At the r2SCAN+rVV10 with HSE06 band edges level, Se vacancy in Cd4Te3Se [P-43m] (in the growth that favours it most) (remark: further charges may be stable) shows an energy of defect formation with the Fermi level at the gap centre of 1.35 eV.
According to r2SCAN meta-GGA, K₃PuNb₂O₉ [P-3m1] has a mean atomic volume of 13.6 Å³/atom.
According to MACE-MPA-0 (machine-learned potential), wolframite-type NiMoO4 [P2/c] (+1% biaxial strain in the (010) plane) (remark: not the ground state) has a strain energy of 1.766 meV per atom and an average in-plane stress (tensile positive) of 2.528 GPa.
According to r2SCAN+rVV10, CeAg₂Cl₈ [C2/c] has a DOS-weighted average of E − E_VBM over occupied Cl 3p states of -2.78 eV.
According to r2SCAN+rVV10, I-4 Ni3P(110) on Fm-3m LiF(100) (remark: this method failed a lab check: work of separation) has a W_sep of 0.380 J/m².
According to r2SCAN with HSE06 band edges, Ho on the Zn site in MgZn₂O₃ [Imm2] (remark: 4f levels left out) has a (+1/0) level relative to the valence band maximum of 3.14 eV and a (+1/0) level's depth below the conduction band minimum of 0.06 eV.
According to r2SCAN+rVV10, NbMoTe₄ [Pm] has a shear modulus of 27.8 GPa, a Young modulus of 67.7 GPa, a ν of 0.22, a D_calc of 7.39 g/cm3, an incompressibility K of 34.8 GPa and an A_U of 1.6.
At the r2SCAN meta-GGA level, Zr₄CuGa [P4/mcc] shows an average Bader volume per Zr atom of 19.4 Å³, an average Bader volume per Cu atom of 19.6 Å³ and an average Bader volume per Ga atom of 21.6 Å³.